DFT results

Formula & Space group & Case & Theory & Acoustic-phonon share of the inverse hole mobility 1/μ$_{h}$ (nearest 5%) [%] & Hole density-of-states effective mass (HSE06 bands) [mₑ] \\
\hline
Al$_{2}$Mg$_{2}$Se$_{4}$S & P3m1, No. 156 & carriers: holes & PBEsol, with HSE06's band energies & 5 & 1.19 \\